Computed values

[r2SCAN+rVV10] Rb2SnTeS5 in Cmc21: atomic volume = 29.1 A^3/atom
[r²SCAN] Sr₂RhO₄ in I4₁/acd, no. 142: atomic volume = 13.7 A^3/atom
[HSE] MoInO₄ in I4₁md, no. 109: atomic volume = 12.2 A^3/atom
[r²SCAN] Ti3CSe in Cmcm: atomic volume = 13.8 A^3/atom
[r2SCAN+rVV10] BiAlSe₂F₄ in C2/m, no. 12: atomic volume = 17.4 A^3/atom
[r²SCAN] Y2Pt3AuGe4 in P-4m2: atomic volume = 18.8 A^3/atom
[r²SCAN] LaH3 in Fm-3m: atomic volume = 10.8 A^3/atom
[r2SCAN+U] NiMn2O6 in P-31m: atomic volume = 9.5 A^3/atom